DFT results

anti-post-perovskite V$_3$PN
functional: PBEsol, quasi-harmonic to first order, at constant pressure, with the electrons' part, if any
isobaric heat capacity C$_p$ at 300 K (PBEsol): 105.0 J/(mol K)